DFT results

Calculations on LaNRh$_2$Si$_2$ (I4/mmm, No. 139) with r2SCAN yield a resistivity from phonons at 300 K (in the basal plane) of 29.90 μΩ cm, a resistivity from phonons at 300 K (along c) of 26.85 μΩ cm, an electron-phonon coupling constant λ of 0.521 and an electrons' mean free path at 300 K of 6.859 nm.
Calculations on HfNNbZr$_2$ (P4/mmm, No. 123) with r2SCAN yield a reflectance (450 nm) of 50 %, a reflectance (550 nm) of 54 %, a reflectance (633 nm) of 57 % and a reflectance (650 nm) of 57 %.